DFT (PBEsol) gives AcHgBi₂ (#129) a shear modulus of 21 GPa and a Young's modulus of 55 GPa.